First-principles data

With r²SCAN, we obtain for CaZn2Ga6 (P4/mmm) a DOS at the Fermi level of 0.42 per eV per atom.
Calculations on LuFe4Ge2 (P42/mnm) with r²SCAN yield a DOS at the Fermi level of 0.50 per eV per atom.